{"compound": "Pd2Au3In3", "space_group": "Pbam", "system": "(201) surface", "method": "r2SCAN+rVV10", "specific surface energy [J/m2]": 1.06}
{"compound": "monoclinic K3HgF7", "space_group": "Cm", "method": "r2SCAN shifted to the HSE06 gap", "calculated absorption threshold measured from the band-gap energy [eV]": 0.10, "direct absorption onset at α = 10 μm⁻¹ [eV]": 1.47, "direct optical absorption coefficient α at λ = 589 nm [per μm]": 0.00, "η_max of an ideal 0.5 μm thick solar cell (direct transitions only) [%]": 21.3}
{"compound": "trigonal Fr2LiCrCl6", "space_group": "P-3m1", "method": "r2SCAN+U+rVV10", "magnitude of the spin contribution to the chromium magnetic moment in the presence of SOC [μ_B]": 2.74}
{"compound": "Th2Tl", "space_group": "I4/mcm", "system": "(110) surface, ending in 2 Th over Th and, on the other side, ending in Th over 2 Tl", "method": "DFT (r2SCAN)", "averaged surface energy E_surf [J/m2]": 1.25, "mean tensile surface stress τ (in-plane average) [N/m]": 1.2}
{"compound": "cubic CdSe (110)/Si2CN4 (100)", "method": "r2SCAN+rVV10 with HSE06 band edges", "VBO (CdSe − Si2CN4) [eV]": 1.76, "CBO (CdSe − Si2CN4) [eV]": -2.62}
{"compound": "C5H5NO3S", "space_group": "P21/c", "method": "r2SCAN+rVV10 shifted to the HSE06 gap", "direct absorption onset at α = 1 μm⁻¹ [eV]": 4.47, "calculated absorption threshold measured from the band-gap energy [eV]": 0.21, "direct absorption onset at α = 10 μm⁻¹ [eV]": 5.09, "direct optical absorption coefficient α at λ = 589 nm [per μm]": 0.00, "η_max of an ideal 0.5 μm thick solar cell (direct transitions only) [%]": 0.0}
{"compound": "monoclinic La2Pd2Au3", "space_group": "C2/m", "system": "(010) in-plane biaxial strain of +1.5%", "method": "DFT (r2SCAN)", "mean density of states in a window of roughly ±0.2 eV centred on E_F [states/eV per atom]": 0.413, "ΔE vs. the undeformed cell [meV atom⁻¹]": 2.627, "mean in-plane normal stress in the tension-positive convention [GPa]": 1.274}
{"compound": "monoclinic InZr2S4", "space_group": "P2/m", "method": "r2SCAN+rVV10", "remark": "metallic, and in good metals electrons carry most of the heat", "electronic thermal conductivity at 300 K from the Wiedemann–Franz law (PBEsol) [W/mK]": 8.6, "ratio of bulk to shear moduli (K/G)": 1.89, "v_l [km s⁻¹]": 4.03, "shear wave velocity [km s⁻¹]": 2.25, "mean sound velocity v_m [km s⁻¹]": 2.50, "θ_D [K]": 254, "theoretical minimum κ_L [W/mK]": 0.55}
{"compound": "rhombohedral ordered Cd0.5Zn0.5Te0.5Se0.5", "space_group": "R3m", "system": "free carriers (electrons)", "method": "r2SCAN + SOC", "Seebeck coefficient at 300 K and a carrier concentration of 1e+18 cm⁻³ [μV/K]": -217, "Seebeck coefficient at 300 K and a carrier concentration of 1e+19 cm⁻³ [μV/K]": -74, "Seebeck coefficient at 300 K and a carrier concentration of 1e+20 cm⁻³ [μV/K]": -22}
{"compound": "monoclinic Li2FeF5", "space_group": "C2/c", "system": "at T = 300 K", "method": "r2SCAN+U", "phonon frequency below which 50% of the heat is carried [cm⁻¹]": 66, "phonon frequency below which 90% of the heat is carried [cm⁻¹]": 272}
{"compound": "monoclinic Li2BaGeTeSe3", "space_group": "Cm", "method": "r2SCAN+rVV10", "electric field gradient V_zz at Te [×10²¹ V/m²]": 51.3, "tellurium electric field gradient (EFG) asymmetry parameter": 0.03}
{"compound": "rhombohedral K3PO3S", "space_group": "R3c", "method": "r2SCAN + SOC", "spin splitting ΔE_VB [meV]": 0.00, "energy separation of the spin-split conduction bands [meV]": 0.00}
{"compound": "V2ZnC", "space_group": "R3m", "method": "DFT (r2SCAN)", "3d orbital population per V atom (occupied states)": 4.0, "normalized first moment of the occupied V 3d projected density of states about E_F [eV]": -2.34, "3d orbital population per Zn atom (occupied states)": 9.9, "normalized first moment of the occupied Zn 3d projected density of states about E_F [eV]": -6.93, "2p orbital population per C atom (occupied states)": 3.3, "normalized first moment of the occupied C 2p projected density of states about E_F [eV]": -4.57}
{"compound": "CaCr2F12", "space_group": "P-1", "method": "r2SCAN+U+rVV10", "Cr magnetic moment [μ_B]": 0.84}
{"compound": "monoclinic In4Al3P6As", "space_group": "Cm", "method": "DFT (r2SCAN)", "remark": "doubtful", "electron effective mass [m_0]": 0.14}
{"compound": "orthorhombic Y4Pd3Al", "space_group": "Pmm2", "method": "DFT (r2SCAN)", "elastic modulus c44 [GPa]": 32.7, "elastic modulus c55 [GPa]": 15.5, "elastic modulus c66 [GPa]": 41.2}
{"compound": "amorphous silicon magnesium boron aluminum oxynitride (Si0.61Mg0.18B0.12Al0.09O0.894N0.548)", "method": "r2SCAN with HSE06's shift", "remark": "a learned potential made the glass", "calculated Tauc-plot optical bandgap [eV]": 5.246, "refractive index at 633 nm": 1.721}
{"compound": "monoclinic Ag2HgSiSe3Te", "space_group": "Cm", "system": "(001) in-plane biaxial strain of -0.75%", "method": "hybrid DFT (HSE06)", "calculated E_gap [eV]": 0.81}
{"compound": "NaCl-type YTe", "method": "r2SCAN+rVV10", "interband ε_2 at 0.5 eV": 3.6, "interband ε_2 at 0.75 eV": 2.0, "interband ε_2 at 1 eV": 1.8, "interband ε_2 at 1.25 eV": 1.7, "interband ε_2 at 1.5 eV": 1.9, "interband ε_2 at 2 eV": 2.5}
{"compound": "amorphous Ta48Si23Hf20Al9 oxide", "method": "r2SCAN with HSE06's shift", "remark": "a learned potential made the glass", "calculated Tauc-plot optical bandgap [eV]": 4.965, "refractive index at 633 nm": 1.909}
{"compound": "Rb3Sr2RhO6", "space_group": "C2/m", "method": "DFT (r2SCAN)", "calculated E_gap [eV]": 0.28}
{"compound": "triclinic CuRe2(NH3)4O8", "space_group": "P-1", "method": "r2SCAN+rVV10", "magnitude of the spin contribution to the copper magnetic moment in the presence of SOC [μ_B]": 0.65, "spin contribution to the total magnetic moment with SOC [μB per formula unit]": 1.00}
{"compound": "monoclinic CsNpSnSe3", "space_group": "P21/m", "method": "r2SCAN+rVV10", "Np magnetic moment [μ_B]": 3.72}
{"compound": "cubic Sr4Ta3VO12", "space_group": "Im-3m", "method": "r2SCAN+U", "logarithmic volume derivative of the magnetic moment": 1.31, "bulk modulus of elasticity [GPa]": 172}
{"compound": "PbAm2Si2S8", "space_group": "Cc", "method": "DFT (r2SCAN)", "hull distance [meV atom⁻¹]": 0.0, "atomization energy per atom [eV atom⁻¹]": 4.35, "ρ_calc [g/cm³]": 5.39, "SOC-corrected formation energy [eV atom⁻¹]": -1.241}
{"compound": "ordered Hf0.5Zr0.5O2", "space_group": "P-4m2", "system": "zirconium self-interstitial", "method": "hybrid DFT (HSE06)", "remark": "further charges may be stable", "(3+/4+) transition level above the valence band [eV]": 3.40, "(3+/4+) transition level below the conduction band [eV]": 2.56, "(2+/3+) triple donor level above the valence band [eV]": 3.42, "(2+/3+) triple donor level below the conduction band [eV]": 2.54, "(+/2+) double donor level above the valence band [eV]": 4.38, "(+/2+) double donor level below the conduction band [eV]": 1.58}
{"compound": "monoclinic BaCuSnAs2", "space_group": "C2/m", "system": "tin-119 Mössbauer spectra", "method": "r2SCAN+rVV10", "δ_IS (Sn, rel. to CaSnO3 or SnO2) [mm/s]": 2.38, "quadrupole splitting (QS) at the Sn site [mm/s]": 1.29, "electric field gradient V_zz at Sn [×10²¹ V/m²]": -14.1, "tin electric field gradient (EFG) asymmetry parameter": 0.80}
{"compound": "(110) orthorhombic Fe3B surface", "method": "DFT (r2SCAN)", "work function φ [eV]": 4.61}
{"compound": "Bi3Se3O", "space_group": "P63/m", "system": "H substituting for O, 1 in 4", "method": "DFT-PBEsol", "substitutional energy [eV]": 3.18}
{"compound": "orthorhombic MnVF5", "space_group": "Immm", "method": "r2SCAN+U", "maximum integrated spin magnetization within an atomic sphere [μ_B]": 4.14}
{"compound": "monoclinic RbVOF4", "space_group": "P21/c", "method": "DFT (r2SCAN)", "calculated smallest direct band-gap energy E_g,dir [eV]": 3.82}
{"compound": "orthorhombic Pd3Au2B", "space_group": "Immm", "method": "DFT (r2SCAN)", "first-neighbor distance r(Pd–B) [Å]": 2.08, "first-neighbor distance r(Pd–Au) [Å]": 2.81}